* AlCrHf (Amm2): r2SCAN total spin moment 1.18 μB/formula unit
* ScMoO$_{7}$I (P-1): r²SCAN+D4 net magnetisation 0.00 μB per formula unit
* ReLi$_{2}$Cl$_{6}$ (R-3): PBE+D3(BJ) (remark: other calculations of this phase find no net moment) total spin moment 3.00 μB/formula unit
* TlBi (P-3m1): r²SCAN+rVV10 magnetic moment per formula unit 0.00 μB
* CrNaSe$_{2}$ (C2/m): PBEsol (remark: not the ground state) magnetic moment 0.00 μB/formula unit
* HgSiN (P-3m1): r²SCAN+rVV10 net magnetic moment 0.00 μB per formula unit
* NpHgRb$_{2}$Cl$_{6}$ (R-3): r²SCAN+rVV10 magnetic moment per formula unit 3.0 μB
* SrCs$_{2}$F$_{4}$ (Cmce): r²SCAN+rVV10 net moment 0.00 μB/formula unit
* Gd2Pd2O7 (Fd-3m): HSE06 total spin moment per formula unit 0.00 μB
* BaPdSi (P213): r2SCAN net moment 0.00 μB/formula unit
* Sn$_{2}$MnF$_{6}$ (Pnnm): r²SCAN+U (remark: the magnetic order is undecided) total spin moment per formula unit 0.00 μB
* SnPd$_{2}$Ca$_{2}$ (Fdd2): r2SCAN magnetic moment 0.00 μB/formula unit
* Zr$_{2}$IBr$_{5}$ (Amm2): r²SCAN+rVV10 total spin moment 0.00 μB per formula unit
* NiCo$_{5}$Mg$_{12}$ (C222): PBEsol (remark: another spin order may be lower) total magnetization per formula unit 4.38 μB
* AlGaPSe (P-3m1): optB86b-vdW magnetic moment per formula unit 0.00 μB
* Cu$_{3}$Mn$_{3}$SbAs$_{2}$ (P-62m): r2SCAN (remark: the magnetic order is undecided) total spin moment 4.90 μB per formula unit
* SnTi$_{2}$Hf (P4/mmm): r2SCAN total magnetization per formula unit 0.00 μB
* Be$_{11}$SiB$_{2}$C$_{4}$ (P-4m2): r2SCAN total magnetic moment per formula unit 0.00 μB
* Gd2C (R-3m): r²SCAN+rVV10 total spin moment 15.5 μB per formula unit
* K$_{2}$Te$_{2}$O$_{5}$ (C2/c): r2SCAN total spin moment per formula unit 0.00 μB
* BiMg2Te2 (P-3m1): r²SCAN+rVV10 total magnetization per formula unit 0.00 μB
* Ni$_{6}$PdFe$_{2}$ (C2/m): PBEsol (remark: another spin order may be lower) net magnetic moment 9.57 μB per formula unit
* LuLiTe$_{2}$ (P-42$_{1}$m): r²SCAN+rVV10 magnetic moment per formula unit 0.00 μB
* ZnCuS$_{2}$ (I-42d): r2SCAN net magnetic moment 0.00 μB per formula unit